Calculated properties

| Compound | Space group | Theory | Real part of the refractive index at 589 nm with the electric field perpendicular to c | Index of refraction for c-polarized light (589 nm) |
|---|---|---|---|---|
| Mn3Si2Te6 | P-31c | r²SCAN+rVV10 shifted to the HSE06 gap | 4.02 | 3.70 |